First-principles data

r2SCAN run on PdSc (#62) finished: spectral width of the hyperbolic regime = 0.00 eV, average interband contribution to Im(ε) in the 800–2500 nm range = 38
r2SCAN run on CaGa2PdSi (#63) finished: spectral width of the hyperbolic regime = 0.00 eV, average interband contribution to Im(ε) in the 800–2500 nm range = 31
r2SCAN run on Ge4Ni3Sc2 (#64) finished: spectral width of the hyperbolic regime = 0.00 eV, average interband contribution to Im(ε) in the 800–2500 nm range = 38
r2SCAN run on Al2Mg6Zn (#189) finished: spectral width of the hyperbolic regime = 0.00 eV, average interband contribution to Im(ε) in the 800–2500 nm range = 58
r2SCAN run on Ca2NiPd2 (#71) finished: spectral width of the hyperbolic regime = 0.00 eV, average interband contribution to Im(ε) in the 800–2500 nm range = 28
r2SCAN run on Ge2SiTi3Zr3 (#189) finished: spectral width of the hyperbolic regime = 0.00 eV, average interband contribution to Im(ε) in the 800–2500 nm range = 33
r2SCAN run on Ba2CuPt6Si (#166) finished: spectral width of the hyperbolic regime = 0.00 eV, average interband contribution to Im(ε) in the 800–2500 nm range = 32
r2SCAN run on BaCaCu10 (#47) finished: spectral width of the hyperbolic regime = 0.00 eV, average interband contribution to Im(ε) in the 800–2500 nm range = 38
r2SCAN run on Cu5GaY6 (#65) finished: spectral width of the hyperbolic regime = 0.00 eV, average interband contribution to Im(ε) in the 800–2500 nm range = 34
r2SCAN run on CuTa5 (#65) finished: spectral width of the hyperbolic regime = 0.00 eV, average interband contribution to Im(ε) in the 800–2500 nm range = 52
r2SCAN run on Ba2Cu4O8Y (#65) finished: spectral width of the hyperbolic regime = 0.51 eV, average interband contribution to Im(ε) in the 800–2500 nm range = 4.8
r2SCAN run on In5La2Sn (#55) finished: spectral width of the hyperbolic regime = 0.00 eV, average interband contribution to Im(ε) in the 800–2500 nm range = 39
r2SCAN run on In4IrRh (#123) finished: spectral width of the hyperbolic regime = 0.00 eV, average interband contribution to Im(ε) in the 800–2500 nm range = 7.1
r2SCAN run on SrCa (P4/nmm) finished: spectral width of the hyperbolic regime = 0.00 eV, average interband contribution to Im(ε) in the 800–2500 nm range = 23
r2SCAN+rVV10 run on Se5TeY5 (#12) finished: spectral width of the hyperbolic regime = 0.00 eV, average interband contribution to Im(ε) in the 800–2500 nm range = 8.4
r2SCAN run on Al4La3Pt2 (#12) finished: spectral width of the hyperbolic regime = 0.00 eV, average interband contribution to Im(ε) in the 800–2500 nm range = 40
r2SCAN run on PtTa2V (#131) finished: spectral width of the hyperbolic regime = 0.00 eV, average interband contribution to Im(ε) in the 800–2500 nm range = 60
r2SCAN run on Bi2Mg4Ni (#140) finished: spectral width of the hyperbolic regime = 0.00 eV, average interband contribution to Im(ε) in the 800–2500 nm range = 52
r2SCAN run on CdNiZr (#63) finished: spectral width of the hyperbolic regime = 0.00 eV, average interband contribution to Im(ε) in the 800–2500 nm range = 33
r2SCAN run on SSb2Ti6 (#189) finished: spectral width of the hyperbolic regime = 0.00 eV, average interband contribution to Im(ε) in the 800–2500 nm range = 40
r2SCAN run on Y4NiAu3 (Pmm2) finished: spectral width of the hyperbolic regime = 0.00 eV, average interband contribution to Im(ε) in the 800–2500 nm range = 40
r2SCAN run on InIr4Sc5 (#123) finished: spectral width of the hyperbolic regime = 0.00 eV, average interband contribution to Im(ε) in the 800–2500 nm range = 47
r2SCAN run on TiZn6Zr (#187) finished: spectral width of the hyperbolic regime = 0.00 eV, average interband contribution to Im(ε) in the 800–2500 nm range = 33
r2SCAN run on Al2Sr3Zn3 (#63) finished: spectral width of the hyperbolic regime = 0.00 eV, average interband contribution to Im(ε) in the 800–2500 nm range = 32